First-principles data

When CeIr₂Sn₂ (P4/nmm) is calculated with GGA-PBEsol, the cell volume is 209.6 Å³ and the number of atoms in the cell is 10.
We ran GGA-PBEsol on Au2CdGeSe4 (Amm2) and found that its cell volume is 413.0 Å³ and its number of atoms in the cell is 16.
We ran r²SCAN on Cs₂RbKS₂ (P4̄m2) and found that its cell volume is 248.0 Å³ and its number of formula units Z is 1.
When Ta₃Ru₂Ti (P4/mmm) is calculated with GGA-PBEsol, the cell volume is 95.16 Å³ and the number of formula units Z is 1.